r²SCAN predicts that tetragonal Sc4SeTe4 (#87) has a cell volume (18 atoms) of 479.5 Å³.
HISS gives tetragonal NbPt2Ru4Ta (#139) a cell volume of 231.0 Å³ and a number of formula units Z of 2.
r²SCAN predicts that tetragonal LaNaO7Ta2 (#119) has a cell volume (22 atoms) of 323.2 Å³.
rVV10 gives Al3As3Si3SeS2 (P31m) a cell volume of 283.9 Å³ and a number of atoms in the cell of 12.
r²SCAN predicts that ReAl (Pm-3m) has a cell volume of 28.10 Å³ and a number of atoms in the cell of 2.
vdW-DF-C09 predicts that monoclinic AlB3N4 (#8) has a cell volume (Z = 2) of 136.7 Å³.
r²SCAN gives Ta2WB6 (R-3m) a cell volume (hexagonal axes, 27 atoms) of 243.5 Å³ and a volume per atom of 9.019 Å³.
BEEF-vdW predicts that tetragonal Mg2NaP2Rb (#99) has a cell volume of 154.6 Å³ and a number of formula units Z of 1.
LDA predicts that orthorhombic Mo2U (#63) has a cell volume (24 atoms) of 420.3 Å³.
PBE+U predicts that zinc-blende cobaltous oxide has a cell volume of 97.60 Å³, a number of formula units Z of 4 and a volume per atom of 12.20 Å³.
GGA-PBE predicts that orthorhombic ordered Zn0.75Hg0.25S0.5Se0.5 (#25) has a cell volume of 187.2 Å³ and a number of atoms in the cell of 8.
r²SCAN predicts that hexagonal Re3Ru2V (#189) has a cell volume of 84.72 Å³, a number of atoms in the cell of 6 and a volume per atom of 14.12 Å³.
GGA-PBEsol predicts that monoclinic ordered Hf0.5Ti0.5O2 (#7) has a cell volume of 126.4 Å³, a number of atoms in the cell of 12 and a volume per atom of 10.53 Å³.
r²SCAN gives VPt8 (I4/mmm) a cell volume (Z = 2) of 269.4 Å³.
r²SCAN gives hcp cobalt metal a cell volume (2 atoms) of 21.24 Å³.
GGA-PBEsol predicts that rhombohedral FeMg3S8 (#148) has a cell volume (hexagonal axes, Z = 3) of 605.1 Å³.
PET-OMat-S (machine-learned potential) predicts that Fe3PdB2 (Fmm2) has a cell volume of 238.1 Å³, a number of atoms in the cell of 24 and a volume per atom of 9.920 Å³.
SevenNet-l3i5 (machine-learned potential) predicts that InGeO3 (P-31m) has a cell volume of 151.9 Å³, a number of atoms in the cell of 10 and a volume per atom of 15.19 Å³.
r²SCAN gives rhombohedral Cu2GaSc4Zn (#166) a cell volume (hexagonal axes) of 427.9 Å³, a number of atoms in the cell of 24 and a volume per atom of 17.83 Å³.
r2SCAN+U predicts that monoclinic copper difluoride (#12) has a cell volume of 206.1 Å³ and a number of atoms in the cell of 18.
r²SCAN predicts that orthorhombic ordered Ga0.2Al0.8N (#44) has a cell volume (20 atoms) of 212.2 Å³.
r²SCAN predicts that orthorhombic IrOsY (#38) has a cell volume of 428.9 Å³ and a number of formula units Z of 8.
r²SCAN predicts that orthorhombic In2IrLa (#63) has a cell volume of 373.9 Å³ and a number of atoms in the cell of 16.
r²SCAN predicts that Cs2TlBiH2 (Imm2) has a cell volume (12 atoms) of 391.3 Å³ and a volume per atom of 32.61 Å³.
GGA-PBEsol predicts that orthorhombic scandium orthoaluminate (#74) has a cell volume (Z = 4) of 189.8 Å³.
r²SCAN predicts that orthorhombic NiSbY2 (#62) has a cell volume (Z = 4) of 387.2 Å³ and a volume per atom of 24.20 Å³.
PET-MAD-S 1.6 (machine-learned potential) gives monoclinic Cu3Ir (#12) a cell volume of 98.54 Å³ and a number of atoms in the cell of 8.
r2SCAN+rVV10 gives tetragonal CaNa2Te (#139) a cell volume of 871.2 Å³, a number of atoms in the cell of 24 and a volume per atom of 36.30 Å³.
HSE predicts that monoclinic Li25MnO13 (#12) has a cell volume of 656.0 Å³ and a number of atoms in the cell of 78.
GGA-PBEsol gives InAl3P4 (Amm2) a cell volume (16 atoms) of 345.5 Å³.
HSE predicts that triclinic CaF4Lu2O2 (#2) has a cell volume (9 atoms) of 107.9 Å³.
GGA-PBEsol predicts that monoclinic Ga4NP2Sb (#8) has a cell volume (Z = 2) of 314.8 Å³ and a volume per atom of 19.68 Å³.